Computed values

orthorhombic SiAs<sub>2</sub> | strained cells' stresses (r²SCAN+rVV10) | longitudinal elastic constant supplied to AMSET 49 GPa